DFT results

- tetragonal Lu2Ge2O7: r2SCAN largest longitudinal e 0.00 C/m², largest longitudinal d 0.0 pC/N, largest shear d 2.1 pC/N, size of hydrostatic d 0.0 pC/N, largest longitudinal g 0.0 mV m/N, largest thickness coupling k2 0.0 %
- ZnBeS2 (space group Pmc21, orthorhombic): r2SCAN largest longitudinal e 0.06 C/m², largest longitudinal d 0.5 pC/N, largest shear d 0.9 pC/N, size of hydrostatic d 0.5 pC/N, largest longitudinal g 6.8 mV m/N, largest thickness coupling k2 0.0 %